## TaO2 [I41/amd]
rev-vdW-DF2 results
unit cell volume (Z = 4): 142.1 Å³
volume per atom: 11.84 Å³

## NaLa(CO3)2 [Pmc21, orthorhombic]
DFT (r2SCAN) results
volume of the unit cell: 239.4 Å³
number of formula units Z: 2
volume per atom: 11.97 Å³